crystal  space group  method  result
Y3Ag2Al9  Immm  r2SCAN meta-GGA  interband ε_2 at 3 eV 20; interband ε_2 at 5 eV 6.5
Mg2 Pd9 Sc1  No. 123  r2SCAN meta-GGA  unscreened Drude plasma frequency ħω_p 4.83 eV; minimum unscreened plasma energy over polarizations 4.57 eV; lowest plasmon energy 8.21 eV; α_s (opaque sample) 38 %; visible light transmittance of a 10 nm film 17 %; width of the photon-energy range with hyperbolic dispersion 0.00 eV